Simulation summary

crystal, symmetry, case, functional, remark, result
orthorhombic Ca₃In₃Ga₈, Immm, -, DFT-r2SCAN, -, "abs. cross section per particle volume (small sphere in water, 400–700 nm) 9.9 μm²/μm³; abs. cross section per particle volume (small sphere in water, 700–1350 nm) 4.3 μm²/μm³"
amorphous Zn₂₆.₈In₁₈.₆O₅₄.₆, -, -, r²SCAN+rVV10, a learned potential made the glass, harmonic vibrational heat capacity per unit mass at 100 K 0.200 kJ/(kg K); harmonic vibrational heat capacity per unit mass at 150 K 0.284 kJ/(kg K); harmonic vibrational heat capacity per unit mass at 200 K 0.347 kJ/(kg K); harmonic vibrational heat capacity per unit mass at 250 K 0.391 kJ/(kg K); harmonic vibrational heat capacity per unit mass at 300 K 0.423 kJ/(kg K); harmonic vibrational heat capacity per unit mass at 400 K 0.461 kJ/(kg K)
MgCd2ZnSe4, I-42m, -, r²SCAN+rVV10, -, shear modulus G 18 GPa; Young modulus 48 GPa
tetragonal TaSiC₂, P4̄m2, "niobium at the tantalum position, site fraction 1/8", DFT (LDA), doubtful: it includes the strain energy of another functional's geometry, ΔE_sub 0.29 eV
monoclinic barium dititanate (BaTi₂O₅), C2/m, -, DFT-r2SCAN, -, E_f -3.43 eV per atom
monoclinic La₆Si₂Te₃S, C2/m, -, DFT-HSE06, -, computed energy band gap 0.00 eV
monoclinic C₆H₁₁N₃O₃, P2₁, -, r²SCAN+rVV10, -, 2p-projected electron count per N site in the occupied bands 3.6; barycentre of the filled part of the N 2p band referenced to the valence band edge E_v -5.05 eV
orthorhombic BaZn₂Sb₂, Pnma, -, r²SCAN+rVV10, -, average phonon frequency ⟨ω⟩ 111 cm^-1; Debye temperature from the first moment of the phonon density of states 212 K; max. phononic bandgap width 0 cm^-1; zero-point energy 20.6 meV/atom; gravimetric heat capacity at constant volume (298 K) 0.237 kJ/(kg K)